Calculated properties

At the PBEsol level, RbCdClBr2 in P21/m, #11 (-1.5% biaxial strain in the (001) plane) shows a wavenumber of the lowest-lying optical phonon at the Brillouin zone centre (negative if imaginary) of 38.97 1/cm, a one-third of the trace of the high-frequency dielectric tensor of 3.392 and a directionally averaged long-wavelength refractive index of 1.842.
According to r2SCAN, Ba2Y2LiAg3 in I4mm, #107 has a wavenumber of the lowest-lying optical phonon at the Brillouin zone centre (negative if imaginary) of 46.32 1/cm.
According to HSE06, SiC in C2/m, #12 (-3.6% uniaxial strain along [100], other dimensions held) has a wavenumber of the lowest-lying optical phonon at the Brillouin zone centre (negative if imaginary) of 225.1 1/cm.
According to PBEsol, Hf4InAl in P-6m2, #187 has a wavenumber of the lowest-lying optical phonon at the Brillouin zone centre (negative if imaginary) of 57.24 1/cm, a phonon contribution to the basal-plane electrical resistivity at 300 K of 70.09 μΩ·cm, a ρph(300 K) along c of 37.59 μΩ·cm, a dimensionless electron–phonon coupling λel-ph of 0.635 and an average distance an electron travels between collisions at 300 K of 2.417 nm.
According to HSE06, Ta2PdAu3 in P4mm, #99 has a wavenumber of the lowest-lying optical phonon at the Brillouin zone centre (negative if imaginary) of 69.48 1/cm.
At the PBEsol level, CuZnAlSe3 in Cm, #8 shows a wavenumber of the lowest-lying optical phonon at the Brillouin zone centre (negative if imaginary) of 56.97 1/cm.
According to r2SCAN, MgLiVO4 in Cmcm (at 5 GPa) has a wavenumber of the lowest-lying optical phonon at the Brillouin zone centre (negative if imaginary) of 113.3 1/cm.
At the r2SCAN level, Hf2GaC in R-3m, #166 (+1.5% uniaxial strain along [11-20]) shows a wavenumber of the lowest-lying optical phonon at the Brillouin zone centre (negative if imaginary) of 117.3 1/cm.
At the PBEsol level, Li6As2O6SeS in R3, #146 shows a wavenumber of the lowest-lying optical phonon at the Brillouin zone centre (negative if imaginary) of 68.40 1/cm.
According to PBEsol, Si3C2 in Cm, #8 (-0.8% biaxial strain in the (001) plane) has a wavenumber of the lowest-lying optical phonon at the Brillouin zone centre (negative if imaginary) of 151.6 1/cm.
According to HSE06, Ru in Pm-3n has a wavenumber of the lowest-lying optical phonon at the Brillouin zone centre (negative if imaginary) of 59.56 1/cm.
According to r2SCAN, PtAu4 in I4/m, #87 (+0.75% biaxial strain in the (100) plane) has a wavenumber of the lowest-lying optical phonon at the Brillouin zone centre (negative if imaginary) of 74.10 1/cm.
According to rev-vdW-DF2, CdI2-type HfSe2 (-2.4% uniaxial strain along [11-20]) has a wavenumber of the lowest-lying optical phonon at the Brillouin zone centre (negative if imaginary) of 91.25 1/cm.
At the r2SCAN level, Ba2BiNbO6 in C2/m, #12 (-0.8% uniaxial strain along [001]) shows a wavenumber of the lowest-lying optical phonon at the Brillouin zone centre (negative if imaginary) of 37.55 1/cm, a one-third of the trace of the high-frequency dielectric tensor of 5.461 and a directionally averaged long-wavelength refractive index of 2.337.
According to r2SCAN, In3P2 in R-3m, #166 (on the lattice of In3As2) has a wavenumber of the lowest-lying optical phonon at the Brillouin zone centre (negative if imaginary) of 50.51 1/cm.
At the HSE06 level, PtPbSbO6 in P312, #149 shows a wavenumber of the lowest-lying optical phonon at the Brillouin zone centre (negative if imaginary) of 98.38 1/cm.
At the PBEsol level, Ga2SiS in I-42d, #122 (+2% uniaxial strain along [100]) shows a wavenumber of the lowest-lying optical phonon at the Brillouin zone centre (negative if imaginary) of 77.82 1/cm.
According to vdW-DF2, TiSi2S6 in P-31m, #162 has a wavenumber of the lowest-lying optical phonon at the Brillouin zone centre (negative if imaginary) of 55.12 1/cm.
According to PBEsol, Sc3Pb2 in R-3m has a wavenumber of the lowest-lying optical phonon at the Brillouin zone centre (negative if imaginary) of 26.23 1/cm.
According to HSE06, Mg2Zn3S3Te2 in R3m, #160 (+2% uniaxial strain along [1-100], other dimensions held) has a wavenumber of the lowest-lying optical phonon at the Brillouin zone centre (negative if imaginary) of 30.23 1/cm.
According to PET-MAD-S 1.6 (machine-learned potential), InSbS2 in C2/m has a wavenumber of the lowest-lying optical phonon at the Brillouin zone centre (negative if imaginary) of -31.76 1/cm.
At the MACE-MPA-0 (machine-learned potential) level, InGaPBi in Cc, #9 shows a wavenumber of the lowest-lying optical phonon at the Brillouin zone centre (negative if imaginary) of 44.03 1/cm.
According to rVV10, ZrWSeTe3 in P3m1, #156 has a wavenumber of the lowest-lying optical phonon at the Brillouin zone centre (negative if imaginary) of 18.86 1/cm.
According to HSE06, Lu in P63/mmc (+3% biaxial strain in the (11-20) plane) has a wavenumber of the lowest-lying optical phonon at the Brillouin zone centre (negative if imaginary) of 57.89 1/cm.
According to PBEsol, BaMoBiO6 in P312, #149 has a wavenumber of the lowest-lying optical phonon at the Brillouin zone centre (negative if imaginary) of 45.15 1/cm.
According to r2SCAN, Al5C3N in P63mc, #186 (-1.5% biaxial strain in the (10-10) plane) has a wavenumber of the lowest-lying optical phonon at the Brillouin zone centre (negative if imaginary) of 85.29 1/cm, a one-third of the trace of the high-frequency dielectric tensor of 6.427 and a directionally averaged long-wavelength refractive index of 2.535.
At the r2SCAN level, SrCaY2Au4Zn4 in C2/m, #12 (-2.4% biaxial strain in the (001) plane) shows a wavenumber of the lowest-lying optical phonon at the Brillouin zone centre (negative if imaginary) of 46.80 1/cm.
According to rVV10, ZrMoS3Te in P3m1 (at 4 GPa) has a wavenumber of the lowest-lying optical phonon at the Brillouin zone centre (negative if imaginary) of 31.70 1/cm.
According to rVV10, AlAsSiSe in P3m1, #156 (+1% uniaxial strain along [11-20]) has a wavenumber of the lowest-lying optical phonon at the Brillouin zone centre (negative if imaginary) of 66.75 1/cm.
At the HSE06 level, InTe in Fm-3m, #225 (+4.5% shear strain between [001] and [110]) shows a wavenumber of the lowest-lying optical phonon at the Brillouin zone centre (negative if imaginary) of 75.15 1/cm.
At the r2SCAN level, Rb4TeSe in P4/mmm, #123 shows a wavenumber of the lowest-lying optical phonon at the Brillouin zone centre (negative if imaginary) of 48.73 1/cm.
At the PET-OMat-S (machine-learned potential) level, Rh2In3 in P-3m1, #164 (at 4 GPa) shows a wavenumber of the lowest-lying optical phonon at the Brillouin zone centre (negative if imaginary) of 106.0 1/cm.